{"formula": "WRu3", "sg": "P63/mmc", "xc": "rSCAN", "unit-cell volume (Z = 2) [Å³]": 112.0}
{"formula": "rhombohedral magnesium platinum oxide MgPtO3", "sg": "R3c", "xc": "r2SCAN", "unit-cell volume (hexagonal axes) [Å³]": 315.0, "number of atoms in the cell": 30}
{"formula": "Ni3In", "sg": "I4/mmm", "xc": "HSE06", "unit-cell volume (Z = 2) [Å³]": 101.1}
{"formula": "orthorhombic O5 Sc2 Si1", "sg": "Cmc21", "xc": "HSE06", "unit-cell volume (Z = 4) [Å³]": 367.3}